CuCdGaS3 in Cm, interstitial H, in the growth that favours it most by r2SCAN with HSE06 band edges -> formation energy with Fermi level in mid gap 1.55 eV
AgSnNb<sub>2</sub>S<sub>4</sub> in P-3m1, No. 164 by DFT-r2SCAN -> quadrupole coupling size (Nb) 36.4 MHz, highest NQR line (Nb) 6.07 MHz